compound & space group & case & functional & result & expt. \\
\hline
ZrTl & P4/mmm & - & DFT-PBEsol & resistivity at 300 K of a square wire 8 nm wide, with spin-orbit coupling 19.8 μΩ cm & - \\
Sn$_{2}$S$_{3}$Se & Cm & nanosheet, 2-layer slab & MACE-MPA-0+D3(BJ) (machine-learned potential) & cleavage energy 0.37 J/m² & - \\
Ca3AlSb3 & Cmce & - & hybrid DFT (HSE06) & calculated least direct gap 0.94 eV; calculated band gap with spin-orbit coupling 0.73 eV & Ca3AlSb3 (Pnma): band gap 0.65 eV \\
SrSiOS$_{2}$ & Cm & - & DFT (r2SCAN) & density 2.68 g/cm³; energy above competing phases 49 meV/atom; cohesive energy 5.17 eV/atom & - \\